Crystal	Space group	Method	Result
Sc<sub>4</sub>BiTe<sub>3</sub>	Cmmm, orthorhombic	DFT (PBEsol)	volume of the unit cell 398.6 Å³; number of atoms in the cell 16
Sr<sub>3</sub>Mg<sub>2</sub>Cu<sub>2</sub>As<sub>4</sub>	P-3m1, trigonal	PET-OMat-S+D3(BJ) (machine-learned potential)	unit cell volume (Z = 1) 250.6 Å³
Cd<sub>2</sub>HgZn<sub>2</sub>S<sub>5</sub>	Cm, monoclinic	DFT (PBE)	cell volume V 474.0 Å³; number of formula units Z 2
Mg<sub>2</sub>GaVP<sub>4</sub>	I-4, tetragonal	optB88-vdW	unit cell volume (16 atoms) 363.7 Å³; volume per atom 22.73 Å³
Ra<sub>2</sub>Sr<sub>2</sub>HgSi	P2<sub>1</sub>/m, monoclinic	r2SCAN meta-GGA	volume of the conventional unit cell 486.4 Å³; number of atoms in the cell 12
BaCaSbF	P4/nmm	r2SCAN+SOC	cell volume V (8 atoms) 237.7 Å³
TaGe	P63/mmc	DFT (PBEsol)	volume of the unit cell (Z = 2) 85.81 Å³; volume per atom 21.45 Å³
Cd<sub>4</sub>SiAs<sub>4</sub>	P-42<sub>1</sub>c, tetragonal	r2SCAN+rVV10	unit cell volume (18 atoms) 405.7 Å³